PET-OMAD-S (machine-learned potential) predicts that monoclinic SnSiGe2C in Cm, No. 8 has a unit cell volume (Z = 4) of 380.9 Å³.
r2SCAN+U gives cubic perovskite SrCrO3 in Pm-3m a unit cell volume (5 atoms) of 55.65 Å³.
r2SCAN gives monoclinic LaAs5 in P2_1/m, No. 11 a unit cell volume of 292.6 Å³, a number of formula units Z of 2 and a volume per atom of 24.38 Å³.
PBEsol predicts that TiBiRu2O6 in R3 has a unit cell volume (hexagonal axes) of 346.1 Å³ and a number of formula units Z of 3.
SevenNet-0 (machine-learned potential) gives AlB2 in P6/mmm a unit cell volume (3 atoms) of 25.66 Å³.
PBE predicts that orthorhombic W3GeV5 in Fmm2, No. 42 has a unit cell volume of 520.7 Å³ and a number of atoms in the cell of 36.
PBE gives orthorhombic ordered Si0.25Ge0.75O2 in Immm, No. 71 a unit cell volume (24 atoms) of 223.4 Å³.
PET-MAD-S 1.6 (machine-learned potential) gives orthorhombic Ti3ZrSi4 in Pmmm, No. 47 a unit cell volume of 123.3 Å³ and a number of formula units Z of 1.
r2SCAN predicts that monoclinic AlGaInAs3 in Cm, No. 8 has a unit cell volume of 294.6 Å³ and a number of formula units Z of 2.
r2SCAN predicts that HfZrPt2AlBi in I-4 has a unit cell volume (24 atoms) of 510.0 Å³.
rVV10 predicts that tetragonal SnMgO2 in I4mm, No. 107 has a unit cell volume (Z = 2) of 140.7 Å³.
r2SCAN+rVV10 predicts that cubic ZnAu2Zr in Fm-3m, No. 225 has a unit cell volume (16 atoms) of 280.8 Å³.
r2SCAN predicts that cubic Zn3Sc3C in Fd-3m, No. 227 has a unit cell volume (112 atoms) of 1783 Å³.
r2SCAN predicts that tetragonal In3Ni4Ti in I4/mmm, No. 139 has a unit cell volume (Z = 2) of 233.8 Å³.
PBEsol predicts that Ag2PbSiO4 in P-6m2 has a unit cell volume (8 atoms) of 121.3 Å³.
PBEsol gives trigonal Fe5Ge in P-3m1, No. 164 a unit cell volume of 66.72 Å³ and a number of atoms in the cell of 6.
AM05 predicts that AgZn2InSe4 in I-42m has a unit cell volume (16 atoms) of 410.0 Å³.
HSE06+D3 predicts that hexagonal NaCs2Sb in P6_3/mmc, No. 194 has a unit cell volume (8 atoms) of 333.6 Å³.
r2SCAN predicts that monoclinic PuCa2Rb3O6 in C2/m, No. 12 has a unit cell volume of 410.2 Å³ and a number of formula units Z of 2.
r2SCAN predicts that monoclinic Cu2Li2F7 in Cc, No. 9 has a unit cell volume of 506.9 Å³ and a number of atoms in the cell of 44.
r2SCAN gives monoclinic Ga4Gd12O23 in Pm, No. 6 a unit cell volume (39 atoms) of 552.2 Å³.
r2SCAN+U predicts that trigonal Fe4Rb2O7 in P-31m, No. 162 has a unit cell volume of 166.9 Å³ and a number of atoms in the cell of 13.
MACE-MPA-0 (machine-learned potential) gives monoclinic Bi2TlAg3O6 in C2/m, No. 12 a unit cell volume (Z = 2) of 435.9 Å³.
r2SCAN predicts that tetragonal SnPd2Li4Si in P-4m2, No. 115 has a unit cell volume of 114.8 Å³ and a number of formula units Z of 1.